When the (100) face of NbCuGa2 [P4/mmm] (CuGa-terminated, with NbGa beneath) is calculated with r2SCAN, the electron work function is 4.47 eV.
We ran r²SCAN+U on the (010) surface of TaVO4 [C2/m] (ending in half a plane of TaVO4 over TaVO4, from the bulk band edges) and found that its valence band maximum below the vacuum level is 5.13 eV.
When hexagonal CdTe (shear strain of +4.5% between the [11-20] and [1-100] directions) is calculated with PBEsol, the softest optical mode frequency at q = 0 (negative if unstable) is 26.15 cm^-1.
We ran r2SCAN on CoRh2Ir9 [P4/mmm] and found that its average volume of cobalt atoms by Bader partitioning is 9.3 Å^3, its average volume of rhodium atoms by Bader partitioning is 12.6 Å^3 and its average volume of iridium atoms by Bader partitioning is 14.7 Å^3.
When C18H13BrO2S [P2_1] is calculated with r²SCAN+rVV10, the S-site Vzz is 15.9 ×10²¹ V/m², the electric field gradient asymmetry η at the sulfur nucleus is 0.49, the absolute value of eQV_zz/h at the sulfur nucleus is 26.7 MHz, the highest-frequency S NQR line is 13.9 MHz, the Br-site Vzz is 76.3 ×10²¹ V/m² and the electric field gradient asymmetry η at the bromine nucleus is 0.11.
We ran r2SCAN on YMg3Zn [P21/m] and found that its D(EF) is 0.55 per eV per atom.
When monoclinic Ga2S3 [Cc] is calculated with r2SCAN, the C46 is -10.7 GPa.
When RhTi3Se6 [R-3] is calculated with r2SCAN, the bulk modulus is 73 GPa.